According to r²SCAN, Ti₄NbAl₃ (space group P4/mmm) has an energy above hull of 25 meV/atom, a cohesive energy of 4.85 eV/atom, a states at Fermi level of 0.45 per eV per atom, an unenhanced Sommerfeld coefficient of 8.56 mJ/(mol K²) and a density of 4.63 g/cm³.
According to r²SCAN, La₅In₄Sn (space group P4/mmm) has an energy above hull of 63 meV/atom, a cohesive energy of 3.92 eV/atom, a states at Fermi level of 0.68 per eV per atom, an unenhanced Sommerfeld coefficient of 16.1 mJ/(mol K²), a density of 6.82 g/cm³ and a formation energy with spin-orbit coupling of -0.669 eV/atom.
According to r²SCAN, Ag5SnSe5 (space group C2/m) has an energy above hull of 74 meV/atom, a cohesive energy of 2.90 eV/atom, a states at Fermi level of 0.40 per eV per atom, an unenhanced Sommerfeld coefficient of 10.4 mJ/(mol K²), a density of 7.02 g/cm³ and a formation energy with spin-orbit coupling of -0.147 eV/atom.
According to r²SCAN, YbCo₃P₂ (space group Pmmn) has an energy above hull of 0.0 meV/atom, a cohesive energy of 4.65 eV/atom, a states at Fermi level of 0.65 per eV per atom, an unenhanced Sommerfeld coefficient of 9.18 mJ/(mol K²), a density of 8.96 g/cm³ and a formation energy with spin-orbit coupling of -0.838 eV/atom.
According to r²SCAN, AcAu₂In₂ (space group I4/mmm) has an energy above hull of 0.0 meV/atom, a cohesive energy of 3.76 eV/atom, a states at Fermi level of 0.45 per eV per atom, an unenhanced Sommerfeld coefficient of 5.30 mJ/(mol K²), a density of 11.3 g/cm³ and a formation energy with spin-orbit coupling of -0.744 eV/atom.
According to PBEsol+DMFT, Zr₂NbN₃ (space group P3̄m1) has an electronic heat capacity coefficient γ of 5.436 mJ/(mol K²).
According to r²SCAN, Sr₆CaHf(BO₃)₆ (space group R3̄) has an isochoric heat capacity (50 K) of 109 J/(mol K), an isochoric heat capacity (100 K) of 272 J/(mol K), an isochoric heat capacity (200 K) of 448 J/(mol K), an isochoric heat capacity (298 K) of 544 J/(mol K), an isochoric heat capacity (600 K) of 691 J/(mol K) and an isochoric heat capacity (1000 K) of 752 J/(mol K).
According to PBEsol+DMFT, monostrontium ruthenate (SrRuO₃) (space group Pnma) has an electronic heat capacity coefficient γ of 31.990 mJ/(mol K²). When SrRuO3 (Pnma) is measured, the Sommerfeld coefficient is 33 mJ/(mol K²).
According to PET-OMAD-S (machine-learned potential), Ti₂NiPtGe₂ (space group P4̄m2) has a mean linear thermal expansion coefficient at 300 K of 7.260 10⁻⁶/K, a mean Grüneisen parameter at 300 K of 1.393, a heat capacity at constant pressure at 300 K of 138.78 J/(mol K) and an entropy at 298.15 K of 171.84 J/(mol K).
At the PBEsol+DMFT level, Pt4NiCu5 (space group P4/mmm) shows an electronic heat capacity coefficient γ of 27.35 mJ/(mol K²).
According to r²SCAN, HfTa₃C₂As₂ (space group P3m1) has an energy above hull of 1 meV/atom, a cohesive energy of 7.20 eV/atom, a states at Fermi level of 0.23 per eV per atom, an unenhanced Sommerfeld coefficient of 4.32 mJ/(mol K²), a density of 12.8 g/cm³ and a formation energy with spin-orbit coupling of -0.797 eV/atom.
According to r²SCAN, Y₇Mg (space group Fm3̄m) has an energy above hull of 102 meV/atom, a cohesive energy of 3.74 eV/atom, a states at Fermi level of 1.40 per eV per atom, an unenhanced Sommerfeld coefficient of 26.40 mJ/(mol K²) and a density of 4.19 g/cm³.
At the r²SCAN level, Hf4PdGa (space group P4/mcc) shows an energy above hull of 37 meV/atom, a cohesive energy of 5.85 eV/atom, a states at Fermi level of 0.65 per eV per atom, an unenhanced Sommerfeld coefficient of 9.24 mJ/(mol K²), a density of 12.58 g/cm³ and a formation energy with spin-orbit coupling of -0.454 eV/atom.
At the r²SCAN level, Sc₄Ag₃Ga₂ (space group C2/m) shows an energy above hull of 107 meV/atom, a cohesive energy of 3.75 eV/atom, a states at Fermi level of 0.66 per eV per atom, an unenhanced Sommerfeld coefficient of 14.13 mJ/(mol K²) and a density of 6.18 g/cm³.
According to GGA-PBEsol, Ga₅P₂As₂Sb (space group Imm2) has a lowest optical phonon at the zone centre (negative if imaginary) of 49.15 cm⁻¹, a mean linear thermal expansion coefficient at 300 K of 4.971 10⁻⁶/K, a mean Grüneisen parameter at 300 K of 0.628, a heat capacity at constant pressure at 300 K of 229.3 J/(mol K) and an entropy at 298.15 K of 323.7 J/(mol K).
According to r²SCAN, umangite (Cu₃Se₂) has an energy above hull of 0.0 meV/atom, a cohesive energy of 3.54 eV/atom, a states at Fermi level of 0.77 per eV per atom, an unenhanced Sommerfeld coefficient of 9.10 mJ/(mol K²) and a density of 6.68 g/cm³. As measured, it has a density of 6.604 g/cm³ (umangite, X-ray density).
At the r²SCAN level, Ta₃Mo₂Ir (space group P4/mmm) shows an energy above hull of 60 meV/atom, a cohesive energy of 7.40 eV/atom, a states at Fermi level of 0.67 per eV per atom, an unenhanced Sommerfeld coefficient of 9.42 mJ/(mol K²), a density of 15.55 g/cm³ and a formation energy with spin-orbit coupling of -0.367 eV/atom.
At the PBEsol+DMFT level, Ta₂MoN₃ (space group R32) shows an electronic heat capacity coefficient γ of 6.330 mJ/(mol K²).
At the r2SCAN+rVV10 level, V₃O₂Te₄ (space group C2/m) shows an energy above hull of 201 meV/atom, a cohesive energy of 4.49 eV/atom, a states at Fermi level of 0.48 per eV per atom, an unenhanced Sommerfeld coefficient of 10.26 mJ/(mol K²), a density of 5.42 g/cm³ and a formation energy with spin-orbit coupling of -1.101 eV/atom.
According to r²SCAN, WNi₂Rh (space group Pmmn) has an energy above hull of 41 meV/atom, a cohesive energy of 5.79 eV/atom, a states at Fermi level of 0.90 per eV per atom, an unenhanced Sommerfeld coefficient of 8.48 mJ/(mol K²), a density of 13.45 g/cm³ and a formation energy with spin-orbit coupling of -0.103 eV/atom.
According to r2SCAN+rVV10, a-Al₀.₇Mg₀.₃O₁.₃₅ (remark: a learned potential made the glass) has a vibrational entropy at 300 K of 1.68 k_B per atom and a zero-point energy of 86.8 meV/atom.
At the r²SCAN level, MnPdRh₂S₈ (space group P2/m) shows an energy above hull of 137 meV/atom, a cohesive energy of 3.92 eV/atom, a states at Fermi level of 0.49 per eV per atom, an unenhanced Sommerfeld coefficient of 13.8 mJ/(mol K²) and a density of 5.06 g/cm³.
According to r²SCAN, MnRuP (space group Pnma) has an energy above hull of 0.0 meV/atom, a cohesive energy of 4.98 eV/atom, a states at Fermi level of 0.05 per eV per atom, an unenhanced Sommerfeld coefficient of 0.39 mJ/(mol K²) and a density of 7.67 g/cm³.
At the PET-OMAD-S (machine-learned potential) level, Ba₃STe₂ (space group P3̄m1) shows a lowest optical phonon at the zone centre (negative if imaginary) of 53.61 cm⁻¹, a mean linear thermal expansion coefficient at 300 K of 12.49 10⁻⁶/K, a thermal expansion coefficient across the c axis at 300 K of 29.32 10⁻⁶/K, a thermal expansion coefficient along the c axis at 300 K of -21.17 10⁻⁶/K, a mean Grüneisen parameter at 300 K of 1.206 and a heat capacity at constant pressure at 300 K of 148.80 J/(mol K).
At the PBEsol+DMFT level, AgNbSe₃ (space group Cmcm) shows an electronic heat capacity coefficient γ of 0.950 mJ/(mol K²).
According to PBEsol+DMFT, MgRh₂Zn₃ (010) (space group P2₁/m) (film thickness 6.0 Å) has an electronic heat capacity coefficient γ of 6.786 mJ/(mol K²).
At the r2SCAN+U level, Ga2CrSbO8 (space group Cmmm) shows a vibrational entropy (50 K) of 7 J/(mol K), a vibrational entropy (100 K) of 37 J/(mol K), a vibrational entropy (200 K) of 116 J/(mol K), a vibrational entropy (298 K) of 193 J/(mol K), a vibrational entropy (600 K) of 367 J/(mol K) and a vibrational entropy (1000 K) of 511 J/(mol K).
At the r2SCAN+rVV10 level, WMoTe2Se2 (space group P3m1) shows a vibrational entropy (50 K) of 19.8 J/(mol K), a vibrational entropy (100 K) of 64.8 J/(mol K), a vibrational entropy (200 K) of 143.4 J/(mol K), a vibrational entropy (298 K) of 197.4 J/(mol K), a vibrational entropy (600 K) of 298.8 J/(mol K) and a vibrational entropy (1000 K) of 374.4 J/(mol K).
At the r²SCAN level, HfCoB4 (space group Pbam) shows an energy above hull of 20 meV/atom, a cohesive energy of 6.59 eV/atom, a states at Fermi level of 0.30 per eV per atom, an unenhanced Sommerfeld coefficient of 4.26 mJ/(mol K²), a density of 9.08 g/cm³ and a formation energy with spin-orbit coupling of -0.609 eV/atom.
At the r2SCAN, harmonic, at constant volume level, La₂ScAlO₆ (space group R3̄) shows a harmonic heat capacity at 298 K by r2SCAN of 194 J/(mol K).
According to r2SCAN+rVV10, a-Si₀.₃₈Al₀.₃₇Ca₀.₂₅O₁.₅₇ (remark: a learned potential made the glass) has a vibrational entropy at 300 K of 1.89 k_B per atom and a zero-point energy of 90.3 meV/atom.
According to r²SCAN, Ca2HfTaN4 (space group P2/m) has an energy above hull of 2 meV/atom, a cohesive energy of 6.34 eV/atom, a states at Fermi level of 0.19 per eV per atom, an unenhanced Sommerfeld coefficient of 3.60 mJ/(mol K²), a density of 8.26 g/cm³ and a formation energy with spin-orbit coupling of -1.628 eV/atom.